{"formula": "BiB₃S₆", "sg": "P6₃/m", "xc": "r²SCAN", "volume of the conventional unit cell (Z = 2) [Å³]": 489.0, "volume per atom [Å³]": 24.45}
{"formula": "NiMnSe2", "sg": "Pmma", "xc": "r²SCAN", "volume of the conventional unit cell (8 atoms) [Å³]": 143.6}
{"formula": "zirconium hafnium oxide ZrHf₃O₈", "sg": "Immm", "xc": "r²SCAN", "unit-cell volume [Å³]": 300.4, "number of formula units Z": 2}
{"formula": "LiHClBr", "sg": "Cm", "xc": "r²SCAN", "unit cell volume [Å³]": 181.6, "number of atoms in the cell": 8}
{"formula": "NaLiCuPO4", "sg": "P32", "xc": "HSE06", "conventional cell volume (Z = 3) [Å³]": 295.4}
{"formula": "titanium niobium nitride TiNb₂N₃", "sg": "P3̄m1", "xc": "r²SCAN", "unit-cell volume (Z = 1) [Å³]": 61.98, "volume per atom [Å³]": 10.33}
{"formula": "TlSbO₂", "sg": "C2/c", "xc": "r²SCAN", "cell volume (32 atoms) [Å³]": 705.3}
{"formula": "Al2B4As3P3", "sg": "Cm", "xc": "PET-OMat-S (machine-learned potential)", "cell volume V [Å³]": 375.5, "number of formula units Z": 2}
{"formula": "scandium germanide Sc₅Ge₂", "sg": "C2/c", "xc": "r²SCAN", "unit-cell volume [Å³]": 609.6, "number of atoms in the cell": 28}
{"formula": "Hg₃Cd₃S₄Se₂", "sg": "P3m1", "xc": "HSE06", "unit cell volume [Å³]": 322.5, "number of atoms in the cell": 12, "volume per atom [Å³]": 26.87}
{"formula": "Sr2AuP", "sg": "R-3m", "xc": "PET-OMat-S (machine-learned potential)", "volume of the unit cell (hexagonal axes) [Å³]": 384.4, "number of formula units Z": 3}
{"formula": "lanthanum nickel zinc germanide LaNiZnGe", "sg": "R3m", "xc": "HSE12+SOC", "conventional cell volume (hexagonal axes, Z = 3) [Å³]": 236.4}
{"formula": "lead europium sulfide PbEuS₂", "sg": "P4/mmm", "xc": "r2SCAN+rVV10", "cell volume [Å³]": 103.2, "number of atoms in the cell": 4}
{"formula": "tungsten molybdenum sulfide WMoS₄", "sg": "P6̄m2", "xc": "r²SCAN", "unit cell volume [Å³]": 114.2, "number of atoms in the cell": 6}
{"formula": "AgNaN₂O₄", "sg": "Fdd2", "xc": "r²SCAN", "cell volume [Å³]": 865.2, "number of atoms in the cell": 64}
{"formula": "Mg4RhZn", "sg": "P4/mmm", "xc": "HSE06", "volume of the conventional unit cell [Å³]": 107.9, "number of formula units Z": 1, "volume per atom [Å³]": 17.98}
{"formula": "strontium niobium nitride Sr₃NbN₃", "sg": "Cmcm", "xc": "r²SCAN", "unit cell volume [Å³]": 564.4, "number of atoms in the cell": 28}
{"formula": "calcium chloride CaCl₂", "sg": "Fm3̄m", "xc": "PBEsol", "cell volume (12 atoms) [Å³]": 291.3}
{"formula": "intermetallic ThScPbBi", "sg": "R3m", "xc": "r²SCAN", "cell volume (hexagonal axes, 12 atoms) [Å³]": 368.0}
{"formula": "intermetallic LaPd₂", "sg": "Cmcm", "xc": "r²SCAN", "conventional cell volume [Å³]": 254.5, "number of atoms in the cell": 12}
{"formula": "CaSc2HfO6", "sg": "P21", "xc": "r²SCAN", "unit cell volume (20 atoms) [Å³]": 238.2, "volume per atom [Å³]": 11.91}
{"formula": "lead cadmium telluride PbCdTe₂", "sg": "R3̄m", "xc": "r²SCAN", "unit cell volume (hexagonal axes, Z = 3) [Å³]": 376.4}
{"formula": "orthorhombic bixbyite Mn₂O₃", "xc": "HSE06+D3", "unit cell volume (Z = 16) [Å³]": 820.8}
{"formula": "Y₄SiS₃", "sg": "Pm3̄m", "xc": "r²SCAN", "conventional cell volume [Å³]": 177.2, "number of atoms in the cell": 8, "volume per atom [Å³]": 22.15}